First-principles data

Q: What does DFT (PBEsol) give for ZnIn2S4 (P-42m)?
A: The formation energy is -0.64 eV per atom.